1. M-type lutetium tantalate: MACE-MPA-0 (machine-learned potential) volume of the unit cell 288.0 Å³, number of formula units Z 4, volume per atom 12.00 Å³
2. defect chalcopyrite zinc indium telluride: GGA-PBEsol unit-cell volume 458.6 Å³, number of atoms in the cell 14, volume per atom 32.76 Å³